DFT results

| Compound | Symmetry | Case | Functional | Remark | Result | experiment |
|---|---|---|---|---|---|---|
| sapphire (alumina) | - | Ti incorporated on the Al sublattice adjacent to Y incorporated on the Al sublattice (Ti(Al)–Y(Al)) | r2SCAN | - | lowest calculated energy vs. the NN pair (charge +1, separation 3.85 Å) 0.28 eV | - |
| alpha-quartz SiO2 | P3221 | S on O's site next to interstitial Cu | HSE06 | - | net spin magnetic moment m_s at defect charge +1 0 μB | - |
| In₂Pd₃Ni | P3̄m1, No. 164 | keeping the NiCu₃In₂ lattice | r2SCAN | - | softest optical mode frequency at q = 0 (negative if unstable) 94.03 cm⁻¹ | - |
| CdRh₂Ge | P4/mmm, No. 123 | (001) surface | r2SCAN | - | work function φ 3.79 eV | - |
| Ga₄Pd₃Y₂ | Cmce, No. 64 | - | r2SCAN | - | density of electronic states at ε_F 0.48 per eV per atom | - |
| BaCe2O4 | Cmcm | (130) surface | r2SCAN | - | surface energy σ 0.65 J/m² | - |
| perovskite KNiF3 | Pm-3m | +1.5% biaxial strain in the (001) plane | TPSS | - | maximum spin magnetic moment on a single atom 1.615 μB | unstrained KNiF3 (perovskite, Pm-3m): ordered moment = 1.9 μB (for Ni, neutron diffraction) |
| C5H10N2O6 | P21 | - | r²SCAN+rVV10 shifted to the HSE06 gap | - | refractive index for 589 nm light polarised at an angle of 18° to the a-axis 1.50; index of refraction for b-polarized light (589 nm) 1.59; principal index of refraction at λ = 589 nm with vibration direction 22° from c 1.68 | - |
| Ag₂SrO₄ | I4₁/a, No. 88 | - | r²SCAN shifted to the HSE06 gap | - | theoretical E_onset − E_g 0.20 eV; energy at which direct absorption first reaches 10 per micrometre 3.06 eV; direct optical absorption coefficient α at λ = 589 nm 0.00 per μm; theoretical maximum power conversion efficiency of a 0.5 μm thick solar cell from direct absorption 8.6 % | - |
| LiKN₂H₄S₂O₆ | P2₁, No. 4 | - | r2SCAN | - | elastic modulus c46 -1.7 GPa | - |
| In2B2As3Sb | Cm | neutral In vacancy (next to 2 As and 2 Sb), 48-atom cell | r2SCAN | - | mean outward displacement of first-shell atoms from the defect site -0.341 Å; maximum atomic displacement in the host lattice 0.469 Å | - |
| antimony trifluoride (SbF₃) | Ama2, No. 40 | 1 GPa | HSE06+D3 | without LO-TO splitting | highest Γ-point phonon frequency 587 cm⁻¹ | - |
| Cd7P10 | Fdd2 | - | r2SCAN | - | Cd 4d orbital occupancy per atom 10; occupied Cd 4d band centre relative to the VBM -8.49 eV; P 3p orbital occupancy per atom 4.0; occupied P 3p band centre relative to the VBM -3.12 eV | - |
| Pt2CuAu | C2/m | - | r2SCAN | metallic, and in good metals electrons carry most of the heat | bulk/shear modulus ratio 3.73; compressional wave velocity 4.01 km s⁻¹; transverse speed of sound 1.78 km s⁻¹; average sound velocity 2.01 km s⁻¹; θ_Debye 243 K; minimum lattice thermal conductivity κ_min 0.69 W m⁻¹ K⁻¹ | - |
| barium titanate/La₀.₅Y₀.₅Al₀.₂₅In₀.₇₅O₃ heterojunction (substrate: La₀.₅Y₀.₅Al₀.₂₅In₀.₇₅O₃(001)) | - | - | a dielectric-dependent hybrid + spin-orbit coupling | this method failed a lab check: barrier for electrons | E_c(La₀.₅Y₀.₅Al₀.₂₅In₀.₇₅O₃) - E_c(BaTiO₃) 1.930 eV | - |
| BeZnSe₂ | I4̄2d, No. 122 | - | r2SCAN | - | V/N 19.8 Å3/atom | - |